Computed values

When Cu<sub>2</sub>GeTe<sub>4</sub>Zn (I-42m, tetragonal) (-4.5% axial strain in the [110] direction) is calculated with HSE, the theoretical smallest direct gap is 0.447 eV, the energy relative to the unstrained cell is 13.77 meV/atom and the uniaxial stress, positive in tension is -3.606 GPa. We ran HSEsol on a 2D sheet of BrIIn<sub>2</sub> and found that its theoretical smallest direct gap is 2.543 eV. We ran r²SCAN on Sr2AlNbO6 (Fm-3m) (+3.6% uniaxial strain along [111], other dimensions held) and found that its theoretical smallest direct gap is 3.340 eV. We ran CAM-B3LYP on Mg<sub>4</sub>S<sub>3</sub>Se<sub>3</sub>Zn<sub>2</sub> (P3m1, trigonal) (lattice fixed to that of Cd<sub>4</sub>Zn<sub>2</sub>S<sub>3</sub>Se<sub>3</sub>) and found that its theoretical smallest direct gap is 5.622 eV. We ran r2SCAN0 on Cu<sub>2</sub>GeLa<sub>6</sub>Se<sub>14</sub>Si (P3, trigonal) and found that its theoretical smallest direct gap is 3.502 eV. When ZrS2 (P63mc) is calculated with HISS, the theoretical smallest direct gap is 3.012 eV. When CdHgSSe<sub>3</sub>Zn<sub>2</sub> (Cm, monoclinic) (+1.5% isotropic strain within the (001) plane) is calculated with HSE, the theoretical smallest direct gap is 1.312 eV, the energy relative to the unstrained cell is 2.709 meV/atom and the mean in-plane stress, positive in tension is 1.142 GPa. When GeN<sub>4</sub>SiZn<sub>2</sub> (I-4, tetragonal) (under biaxial strain of -3% in the (001) plane, other dimensions fixed) is calculated with DD-RSH-CAM, the theoretical smallest direct gap is 5.151 eV. We ran GGA-PBEsol on CrKLiO<sub>4</sub> (I-4, tetragonal) (-1% isotropic strain within the (001) plane) and found that its theoretical smallest direct gap is 3.041 eV. When Cs<sub>2</sub>H<sub>5</sub>In (P4/mmm, tetragonal) is calculated with r²SCAN, the theoretical smallest direct gap is 2.365 eV. When PtSiTi (F-43m, cubic) (at 12 GPa) is calculated with DSH, the theoretical smallest direct gap is 2.675 eV. When zinc-blende BePo is calculated with HISS+SOC, the theoretical smallest direct gap is 2.054 eV.